Task: estimate the r2SCAN+rVV10 result for HgB2O3F2 (P31m).
Answer: net magnetic moment μ 0.00 μB per atom

Q: What does GGA-PBEsol give for hexagonal HgZnS$_{2}$ (P6$_{3}$mc, hexagonal) (remark: without LO-TO splitting)?
A: The top zone-centre optical mode is 329 cm⁻¹.

Q: What does r2SCAN+rVV10 give for tetragonal CsCuF$_{4}$ (I4/mcm, tetragonal)?
A: The calculated density is 4.06 g/cm³, the formation energy with respect to competing phases is 85 meV atom⁻¹ and the cohesive energy of the solid is 3.57 eV per atom.

Task: estimate the r²SCAN result for monoclinic InGa$_{4}$AlN$_{6}$ (Cm, monoclinic).
Answer: low-frequency dielectric constant 10.1

Q: What does GGA-PBEsol give for cubic NiGaSi (F$\bar{4}$3m, cubic)?
A: The intrinsic resistivity at 300 K is 7.3 μΩ·cm.

In experiments on ZnS (phase not stated), the formation enthalpy is -205.02 kJ/mol (298 K).
Q: What does r2SCAN+rVV10 give for 15R-ZnS (R3m)?
A: The formation energy is -0.97 eV per atom.

Q: What does r²SCAN give for HgRh2SnSe4 (P2/m)?
A: The calculated density is 8.24 g/cm³, the cohesive energy of the solid is 3.39 eV per atom and the electronic density of states at the Fermi level N(E$_{F}$) is 0.48 per eV per atom.

Task: estimate the SevenNet-0 (machine-learned potential) result for hexagonal MgAuSn (P6$_{3}$mc, hexagonal).
Answer: shear modulus (VRH average) 8.08 GPa, VRH Young's modulus 23.11 GPa, elastic constant C$_{11}$ 71.09 GPa, elastic constant C$_{12}$ 63.54 GPa, elastic constant C$_{13}$ 44.29 GPa and elastic constant C$_{33}$ 60.96 GPa

Q: What does r²SCAN give for a sheet of VCrCl6 (+1% uniaxial strain in its plane, at right angles to a shortest lattice vector, other dimensions held) (remark: doubtful: a control may not isolate what it is meant to, or may not be quite as described)?
A: The conduction band minimum below the vacuum level is 5.75 eV.

Task: estimate the r²SCAN result for orthorhombic CeCoAl$_{4}$ (Pmma, orthorhombic).
Answer: net magnetic moment μ 0.18 μB per atom

Q: What does GGA-PBE give for TiCuCoAl (P4mm)?
A: The calculated bandgap energy is 0.00 eV.

Q: What does r²SCAN give for trigonal Pt$_{2}$Ga$_{3}$ (P$\bar{3}$m1, trigonal) (on the lattice of Ni2Ga3)?
A: The ρ$_{0λ}$ along c is 25.43 10⁻¹⁶ Ω m².

Task: estimate the GGA-PBEsol result for WMo3 (P2/m).
Answer: bulk modulus B 291 GPa

Task: estimate the r²SCAN result for AgCuIn (F-43m).
Answer: lowest ω$_{opt}$(Γ) (< 0 if imaginary) 113.0 cm⁻¹, EPC constant λ 0.391 and mean free path of electrons at 300 K 15.50 nm

Q: What does an independent-particle absorption spectrum (r2SCAN, shifted to HSE06's gap) give for monoclinic Sr$_{2}$P$_{2}$Se$_{6}$ (P2$_{1}$/c, monoclinic)?
A: The birefringence at 589 nm is 0.093, the n(589 nm) is 2.55 and the calculated optical absorption edge minus bandgap is 0.18 eV.

Q: What does G0W0 from HSE06 give for O3-potassium chromium disulfide (start: HSE06)?
A: The G0W0 quasiparticle band gap with an HSE06 starting point is 3.40 eV, the minimum direct quasiparticle gap within a single spin channel (G_0W_0, HSE06 starting point) is 3.63 eV, the spin splitting of the conduction band edge (HSE06+G0W0) is 0.18 eV and the valence band edge spin splitting (HSE06+G0W0) is 0.17 eV.

Q: What does r²SCAN give for Hf4Os5Sn (R-3m)?
A: The calculated density is 17.45 g/cm³, the formation energy with respect to competing phases is 12 meV atom⁻¹ and the cohesive energy of the solid is 7.54 eV per atom.

Task: estimate the phonons alone in r2SCAN, at 300 K result for hexagonal Y$_{2}$Ga$_{2}$AlSi (P$\bar{6}$m2, hexagonal).
Answer: electron MFP at 300 K from r²SCAN 9.5 nm

Q: What does LDA give for a 2D sheet of WSSe (two layers, turned 180°, S over W)?
A: The interlayer binding energy of the bilayer is 0.215 J m⁻².

Task: estimate the PBEsol+DMFT at 600 K with U = 6.4 eV, paramagnetic result for K2CrCl4 (P4/mmm) (u: 6.4, double counting: following, kelvin: 600).
Answer: DMFT spectral gap in the paramagnetic state 2.9 eV, largest screened local moment along one axis from paramagnetic DMFT 4.0 Bohr magnetons and maximum instantaneous local moment along a single axis (DMFT) 4.04 Bohr magnetons

Task: estimate the HSE06 result for rhombohedral AgZnScS$_{3}$ (R3m, rhombohedral).
Answer: calculated minimum direct band gap 2.58 eV

Q: What does PBE+D3(BJ) give for a 2D sheet of rhombohedral InGaSe$_{2}$ (R3m, rhombohedral) (2 layers)?
A: The energy of cleavage is 0.31 J m⁻².

Q: What does LDA give for cubic ZrCoSb (F$\bar{4}$3m, cubic) (on the lattice of TiCoSb)?
A: The largest local magnetic moment (spin contribution) is 0.000 Bohr magnetons.

Q: What does vdW-DF3-opt2 give for tetragonal antimonyl iodide (P4/nmm, tetragonal)?
A: The net magnetic moment μ is 0.00 μB per atom.